DFT results

With r2SCAN+rVV10, we obtain for hexagonal Ba₃Sr₂Sb₃ (space group P6₃/mcm, hexagonal) an unsigned quadrupole coupling constant (QCC) of Sr of 7.88 MHz, a maximum strontium nuclear quadrupole resonance (NQR) frequency of 1.31 MHz, a zz component of the Sb electric-field-gradient tensor in its principal axis system of -9.61 ×10²¹ V/m², an electric field gradient asymmetry η at the antimony nucleus of 0.12, an unsigned quadrupole coupling constant (QCC) of Sb of 126 MHz and a maximum antimony nuclear quadrupole resonance (NQR) frequency of 37.8 MHz. With r²SCAN, we obtain for BiNbNiSe3 (space group P21/m) an unsigned quadrupole coupling constant (QCC) of Ni of 8.75 MHz, a maximum nickel nuclear quadrupole resonance (NQR) frequency of 4.81 MHz, a zz component of the Nb electric-field-gradient tensor in its principal axis system of -5.99 ×10²¹ V/m², an electric field gradient asymmetry η at the niobium nucleus of 0.09, an unsigned quadrupole coupling constant (QCC) of Nb of 46.4 MHz and a maximum niobium nuclear quadrupole resonance (NQR) frequency of 7.72 MHz.